First-principles data

Formula  Symmetry  System  Theory  Remark  Result
O-Hf-Si glass (16.7 at.% Hf and 16.7 at.% Si, balance O)  -  Ir_Hf  hybrid DFT (HSE06)  this method missed its lab check; a learned potential made the glass; only 3 of 6 sites gave a value  std. dev. over sites, vertical level vs. VBM, -1 → -2 1.13 eV
hcp Tl(0001) deposited on α-B6O(0001)  -  -  r²SCAN+rVV10  -  shortest interfacial contact distance 2.38 angstrom; potential step due to the interface dipole -1.56 eV
NbRhP2  #62  -  DFT (r2SCAN)  -  bare plasma frequency ω_pl 3.42 eV; r.m.s. Fermi speed 4.22 ×10⁵ m/s; product of resistivity and mean free path 19.4 ×10⁻¹⁶ Ω m²; min. plasma freq. 2.70 eV; maximum plasma frequency 3.76 eV; resistivity × MFP along the best axis 15.6 ×10⁻¹⁶ Ω m²
KSePS  #9  -  DFT (r2SCAN)  -  total (electronic + ionic) dielectric constant 7.3
BaAg2SnSeS3  P1  -  r²SCAN+rVV10 and r²SCAN  -  effective LO phonon energy ħω_LO 21 meV
NiPtZn2  #123  -  DFT (r2SCAN)  -  interband contribution to ε_2 at 0.5 eV 20; interband contribution to ε_2 at 0.75 eV 17; interband contribution to ε_2 at 1 eV 16; interband contribution to ε_2 at 1.25 eV 21; interband contribution to ε_2 at 1.5 eV 20; interband contribution to ε_2 at 2 eV 16
Au2PdAl  #63  -  DFT (r2SCAN)  -  average interband contribution to Im(ε) in the 800–2500 nm range 37
C13H10Cl2O3  #2  -  r²SCAN+rVV10  -  number of electrons in occupied 3p states per Cl atom 5.1; barycentre of the filled part of the Cl 3p band referenced to the valence band edge E_v -3.07 eV
CsSbO2  C2/c  -  DFT (r2SCAN)  -  m_e* along c 0.94 mₑ; conduction-band effective mass along b 1.2 mₑ; electron effective mass perpendicular to the bc plane 1.3 mₑ
BaAgZnF7  P21/c  -  DFT (r2SCAN)  -  band-gap shift per unit pressure -5.9 meV/GPa; calculated volume deformation potential of the band gap a_V 0.35 eV; calculated dE_g^dir/d ln V 0.34 eV; d ln M/d ln V 0.00; B 58.9 GPa
K2Ag2PaSe4  #12  -  r²SCAN+rVV10  -  principal component of the electric field gradient at the potassium site -0.55 ×10²¹ V/m²; η of the EFG at K 0.09; absolute value of the nuclear quadrupole coupling constant of potassium 0.799 MHz; highest NQR transition frequency for K 0.400 MHz; principal component of the electric field gradient at the silver site -1.17 ×10²¹ V/m²; η of the EFG at Ag 0.89
MnFe2Sn3  Cmmm  -  DFT (r2SCAN)  -  d ln M/d ln V 1.24; B 67.0 GPa